1. tetragonal TaPt [P4/nmm], -1.5% equibiaxial strain in (100): PBEsol lowest ω_opt(Γ) (< 0 if imaginary) 114.5 cm⁻¹
2. rhombohedral Be3Hg2SSe4 [R3m]: PBEsol lowest ω_opt(Γ) (< 0 if imaginary) 10.66 cm⁻¹
3. trigonal Sn5Si2C [P3m1], at 4 GPa: r²SCAN DOS within ~0.2 eV of E_F 0.184 states/eV per atom
4. 2H-tungsten disulfide [P6_3/mmc], electrons in the conduction band: r2SCAN + SOC (remark: The undoped crystal's own electrons and holes change the coefficient by 10 μV/K or more up to 10¹⁸ per cm³ at 900 K, and the second set's often at heavier doping and lower temperature too. Those values hang on the gap, and on giving electrons and holes the same relaxation time. r2SCAN usually makes a gap too narrow. HSE06 gives these bands a gap of 1.60 eV) maximum PF/τ at 300 K 34 ×10¹⁰ W/(m K² s), maximum PF/τ at 600 K 78 ×10¹⁰ W/(m K² s), maximum PF/τ at 900 K 110 ×10¹⁰ W/(m K² s)
5. La2PdCu5 [Cmcm]: r²SCAN smallest copper–copper separation d_min 2.39 Å, shortest Pd–Cu bond length 2.60 Å, shortest La–Cu bond length 2.96 Å
6. orthorhombic CaPd3P [Aea2]: r²SCAN (remark: metallic, and in good metals electrons carry most of the heat) bulk/shear modulus ratio 3.40, longitudinal wave velocity 4.56 km/s, transverse elastic wave velocity v_t 2.10 km/s, Debye sound velocity v_D 2.36 km/s, θ_D 269 K, κ_min 0.71 W/m-K
7. monoclinic Ba2AuIn3 [Cm]: r²SCAN Bader partial charge averaged over Ba sites 1.21 e, Bader partial charge averaged over Au sites -1.15 e, Bader partial charge averaged over In sites -0.42 e
8. orthorhombic indium arsenate [Cmcm]: PBEsol mean high-frequency relative permittivity 3.811, average κ_L at 300 K 8.896 W/m-K, lattice thermal conductivity (κ_xx + κ_yy + κ_zz)/3 at 300 K with one isotope per element 8.903 W/m-K, long-wavelength index of refraction (isotropic average) 1.952
9. monoclinic Sc2SeS2 [C2/m]: diffusion Monte Carlo on cohesion (with LDA's fixed nodes) DMC cohesive energy 5.28 eV per atom
10. triclinic AgAl7 [P-1]: r²SCAN smallest aluminum–aluminum separation d_min 2.78 Å, shortest Ag–Al bond length 2.82 Å
11. A-site-ordered perovskite TmCu3Mn4O12: r2SCAN+U V/N 9.5 Å^3/atom
12. TiC on InGaAs2(001): r2SCAN with HSE06 band edges (remark: this method failed a lab check: a barrier's change between two contacts on one III–V crystal; this method failed a lab check: a barrier's change between two nitrides or other such compounds on Si or Ge) n-SBH -0.01 eV, p-SBH 0.53 eV
13. rhombohedral ordered In0.2Ga0.8P [R3m], uniaxial ε_[0001] = +2%, ε_⊥ = 0: r²SCAN elastic strain energy 4.522 meV atom⁻¹, axial stress under uniaxial loading (tensile positive) 3.348 GPa
14. triclinic C16H14N6O [P-1]: r2SCAN+rVV10 V/N 9.6 Å^3/atom
15. Sc2ZrN3 [P-3m1]: r²SCAN solar absorptance at zero transmittance 44 %, visible light transmittance of a 10 nm film 92 %, spectral width of the indefinite-permittivity range 0.09 eV, mean imaginary dielectric constant ε₂ due to interband transitions at wavelengths of 800 to 2500 nm 14
16. trigonal barium cadmium tantalate [P-3m1], V_O, 6i site at (0.18, 0.82, 0.69): r2SCAN with HSE06 band edges (remark: further charges may be stable) emission FWHM at 300 K for hole capture in charge state 0 0.68 eV
17. monoclinic Tl2PbZrSe4 [C2/c]: r2SCAN+rVV10 magnitude of C_Q(Zr) 2.76 MHz, max. NQR freq. (Zr) 0.758 MHz
18. rhombohedral ordered Hg0.2Cd0.8Se0.2Te0.8 [R3m]: PBEsol (remark: without LO-TO splitting) top zone-centre optical mode 180 cm⁻¹
19. trigonal InSi18As6 [P-31m]: r²SCAN calculated bandgap 0.00 eV
20. Ba3TiSb3 [Cmce]: r2SCAN+rVV10 unsigned on-site spin magnetic moment (Ti, w/ SOC) 0.35 μ_B
21. AlPO4 [I-4], holes: r2SCAN + SOC (remark: The holes are so heavy that they may hop rather than move in bands, which the calculation assumes) Seebeck coefficient at 600 K and a carrier concentration of 1e+18 cm⁻³ 868 μV/K, Seebeck coefficient at 600 K and a carrier concentration of 1e+19 cm⁻³ 670 μV/K, Seebeck coefficient at 600 K and a carrier concentration of 1e+20 cm⁻³ 472 μV/K, Seebeck coefficient at 600 K and a carrier concentration of 1e+21 cm⁻³ 277 μV/K
22. amorphous Se0.67As0.18Ge0.15: r2SCAN+rVV10 (remark: a learned potential made the glass) harmonic phonon specific heat at 100 K 0.220 J/g·K, harmonic phonon specific heat at 150 K 0.264 J/g·K, harmonic phonon specific heat at 200 K 0.286 J/g·K, harmonic phonon specific heat at 250 K 0.298 J/g·K, harmonic phonon specific heat at 300 K 0.305 J/g·K, harmonic phonon specific heat at 400 K 0.312 J/g·K
23. triclinic ordered AgCd0.5Zn1.5GaS4 [P1], Co_Zn, 1a site (0.99, 0.5, 0.76), most favorable growth conditions for the defect: r2SCAN with HSE06 band edges formation energy ΔE_f with the Fermi level at the center of the bandgap -0.01 eV
24. rhombohedral Co2Pt2Rh3 [R3m]: GAM magnetic moment per atom 0.94 μ_B/atom